Computed values

| Crystal | Space group | Case | Method | Remark | Result | lab value |
|---|---|---|---|---|---|---|
| K3Cd2PuO6 | C2/m | - | DFT-r2SCAN | - | energy separation to the next valence band of the same spin 0.03 eV | - |
| Heusler Cu2ZrIn | - | - | DFT-r2SCAN | - | computed energy band gap 0.0 eV | - |
| Sr4SSe3 | Pmmm, no. 47 | - | PET-MAD-S 1.6 (machine-learned potential) | - | θD from the mean sound velocity 287.6 K | - |
| Ba2ZnPtO6 | Fm-3m | - | DFT-r2SCAN | - | density of states at the Fermi level with spin-orbit coupling 0.30 per eV per atom | - |
| willemite-type Zn2GeO4 | - | at 600 K | DFT-r2SCAN | - | cutoff frequency for 50% of the phonon heat transport 49 cm⁻¹; cutoff frequency for 90% of the phonon heat transport 118 cm⁻¹ | - |
| Zr2NbIr2 | Immm, no. 71 | - | DFT-r2SCAN | - | lowest optical phonon frequency at Γ (imaginary shown as negative) 58.05 cm⁻¹ | - |
| AgBiSCl2 | Cmcm | - | r2SCAN+SOC | The undoped crystal's own electrons and holes change the coefficient by 10 μV/K or more up to 10¹⁹ per cm³ at 900 K, and the second set's often at heavier doping and lower temperature too. Those values hang on the gap, and on giving electrons and holes the same relaxation time. r2SCAN usually makes a gap too narrow. HSE06 gives these bands a gap of 1.55 eV | undoped electrical conductivity over relaxation time at 600 K 0.0010 ×10¹⁸ per Ω m s; undoped electrical conductivity over relaxation time at 900 K 0.037 ×10¹⁸ per Ω m s | - |
| Sc2RhSi3 | P63/mmc, no. 194 | - | DFT-r2SCAN | - | G-modulus 72.8 GPa; Young's modulus 183 GPa; lateral contraction ratio ν 0.25; ρ_calc 4.58 g/cm3; bulk modulus of elasticity 115 GPa; universal anisotropy 0.52 | - |
| Fe3Ru3Ag | Pmm2, no. 25 | - | DFT-r2SCAN | - | ρ_calc 10.20 g/cm3; energy above the lowest-energy combination of other phases 78 meV atom⁻¹; cohesive energy of the solid 5.03 eV atom⁻¹; N(EF) 0.71 per eV per atom | - |
| rock-salt LaP | Fm-3m | - | DFT-HSE06 | - | computed smallest valence-to-conduction band separation at the same k-point 0.49 eV; computed energy gap including spin-orbit interaction 0.07 eV; computed minimum vertical band gap in the presence of SOC 0.38 eV | - |
| Cs2SiF6 | Fm-3m, no. 225 | - | DFT (LDA) | doubtful: it includes the strain energy of another functional's geometry | E_f -3.5 eV atom⁻¹ | formation enthalpy = -2801 kJ/mol (298 K) |
| La2Zr2O7 | Fd-3m | - | r2SCAN0 | - | computed smallest valence-to-conduction band separation at the same k-point 6.80 eV | - |